r2SCAN gives rock-salt LaP (Fm-3m) (temperature: 300) a S (undoped, 300 K, both scattering models in agreement) of -110 uV/K.